Simulation summary

Within r²SCAN, Ca₂ZrNi₉ [R3̄m] is found to have a formation energy of -0.17 eV/atom.